Simulation summary

- alpha-TeO$_2$ (P4$_1$2$_1$2, #92), Sb$_{\mathrm{Te}}$ defect: DFT-HSE06 luminescence band width at 300 K for capture of an electron by the defect with charge 0 0.67 eV
- ZnAl$_2$GeN$_4$ (I-42m, #121), Ni$_{\mathrm{Zn}}$ defect: r²SCAN with HSE06 band edges (remark: further charges may be stable) luminescence band width at 300 K for capture of an electron by the defect with charge +1 0.46 eV
- Ga$_2$SiS (I-42d, #122), Si$_{\mathrm{i}}$ defect: r²SCAN with HSE06 band edges luminescence band width at 300 K for capture of an electron by the defect with charge +1 0.20 eV
- Ca$_2$NF (Fd-3m, #227), S$_{\mathrm{F}}$ defect: r²SCAN with HSE06 band edges (remark: further charges may be stable) luminescence band width at 300 K for capture of an electron by the defect with charge 0 0.48 eV